First-principles data

Within r²SCAN, Na3InP2 (Ibam) is found to have a longest Na bond length in the first coordination shell of 3.735 Å.